Simulation summary

r2SCAN+rVV10 run on CsSn2BrCl4 [I4/mcm, tetragonal] finished: unit cell volume = 1011 Å³, number of formula units Z = 4
HSE run on copper magnesium tin selenide (Cu2MgSnSe4) [I-4, tetragonal] finished: unit cell volume = 389.0 Å³, number of formula units Z = 2, volume per atom = 24.31 Å³
PET-OMat-S (machine-learned potential) run on Cu2HgSiSe4 [I-42m] finished: unit cell volume (16 atoms) = 371.4 Å³, volume per atom = 23.21 Å³
r2SCAN+D3(BJ) run on copper vanadium selenide (Cu2VSe4) [P-42m, tetragonal] finished: unit cell volume (Z = 1) = 160.2 Å³, volume per atom = 22.88 Å³
r²SCAN run on Sc3Hf4N8 [C2/m] finished: unit cell volume = 363.9 Å³, number of formula units Z = 2, volume per atom = 12.13 Å³
r2SCAN-L run on Rh [R-3m] finished: unit cell volume (hexagonal axes, 9 atoms) = 126.6 Å³
r²SCAN run on Sr2Ag5Sn3 [Ibam] finished: unit cell volume = 996.4 Å³, number of formula units Z = 4
r2SCAN+rVV10 run on SrCaIrZn [R3m] finished: unit cell volume (hexagonal axes, Z = 3) = 357.4 Å³
r2SCAN+U run on UVF6 [Fm-3m] finished: unit cell volume = 615.4 Å³, number of atoms in the cell = 32, volume per atom = 19.23 Å³
r²SCAN run on Mg3Ag2Au [P-3m1] finished: unit cell volume (12 atoms) = 213.4 Å³
r²SCAN run on strontium copper silicide (Sr3Cu2Si3) [Cmcm, orthorhombic] finished: unit cell volume (Z = 4) = 760.6 Å³
r²SCAN run on B2 CoFe [Pm-3m] finished: unit cell volume (Z = 1) = 23.02 Å³
r²SCAN run on Ba2Pd5Au5 [Pmmm] finished: unit cell volume (12 atoms) = 249.2 Å³, volume per atom = 20.77 Å³
r2SCAN+U run on calcium cobalt iron oxide (CaCo3Fe8O16) [R3m, rhombohedral] finished: unit cell volume (hexagonal axes, Z = 3) = 936.6 Å³, volume per atom = 11.15 Å³
r2SCAN+D4 run on GeAsS [P3m1, trigonal] finished: unit cell volume (Z = 2) = 134.3 Å³
r²SCAN run on scandium indium nitride (Sc4InN3) [P63/mmc, hexagonal] finished: unit cell volume = 227.0 Å³, number of atoms in the cell = 16
GGA-PBE run on cesium thulium zinc telluride (CsTmZnTe3) [Cmcm, orthorhombic] finished: unit cell volume (24 atoms) = 889.2 Å³
r2SCAN+rVV10 run on Ag2SiTe2Se [Cmc21, orthorhombic] finished: unit cell volume (24 atoms) = 668.6 Å³, volume per atom = 27.86 Å³
r²SCAN run on potassium tin oxide (K2Sn2O5) [C2/m, monoclinic] finished: unit cell volume (18 atoms) = 322.2 Å³
r2SCAN+rVV10 run on C18H12CrN3O2 [P-1, triclinic] finished: unit cell volume (Z = 2) = 699.8 Å³
EAM (force field) run on Co-Pd-Ni compound CoPd4Ni4 [I4/mmm, tetragonal] finished: unit cell volume = 232.3 Å³, number of atoms in the cell = 18
LDA run on indium gallium selenide (InGaSe2) [I4/mcm, tetragonal] finished: unit cell volume = 377.6 Å³, number of formula units Z = 4
GGA-PBE run on InBN2 [P-4m2, tetragonal] finished: unit cell volume = 40.75 Å³, number of formula units Z = 1
r²SCAN run on ZnAl4As4S [R3m, rhombohedral] finished: unit cell volume (hexagonal axes, 30 atoms) = 668.0 Å³